Simulation summary

the Bethe-Salpeter equation (on r²SCAN's bands) predicts that SbOCl in Pnma has a binding energy of the lowest singlet exciton by the Bethe-Salpeter equation of 0.467 eV, a height of the first bright exciton above the lowest singlet of 8 meV, a separation of the lowest singlet from the first that isn't dark of 0.000 meV, a total oscillator strength of the first bright exciton of 2.70 per nm³, a best-polarised oscillator strength of the first bright exciton of 8.1 per nm³ and a height of the lowest singlet exciton above the lowest triplet of 315.4 meV.